{"compound": "Rh₃Te₂", "space_group": "Cmcm, orthorhombic", "system": "(110) slab", "method": "RPBE", "adsorption energy of O by RPBE [eV]": 1.402, "adsorption energy of OOH by RPBE [eV]": 3.88, "adsorption energy of O less that of OOH by RPBE [eV]": -2.48}
{"compound": "La₂Pt₆Si", "space_group": "R3̄m, rhombohedral", "system": "(0001) slab", "method": "RPBE", "remark": "relaxed again to a volume 9% larger than its try's", "adsorption energy of O by RPBE [eV]": 1.38, "adsorption energy of CO by RPBE [eV]": -0.60, "adsorption energy of O less that of CO by RPBE [eV]": 1.98}